| compound | symmetry | theory | orientationally averaged coefficient of linear thermal expansion α at 300 K from a machine-learned interatomic potential [×10⁻⁶ K⁻¹] | mean αL (ML potential, 300–1000 K) [×10⁻⁶ K⁻¹] | Grüneisen parameter γ at 300 K (MLIP) | thermal pressure coefficient at 300 K from a machine-learning potential [MPa/K] | linear thermal expansion coefficient along the a axis at 300 K from a machine-learning potential [×10⁻⁶ K⁻¹] | coefficient of thermal expansion in the b direction at 300 K calculated with a machine learning interatomic potential [×10⁻⁶ K⁻¹] |
|---|---|---|---|---|---|---|---|---|
| La₈CN₆ | #225 | a learned potential, quasi-harmonic to first order, on a structure that the potential relaxed and DFT didn't | 11.5 | 12.0 | 1.86 | 3.54 | 11.5 | 11.5 |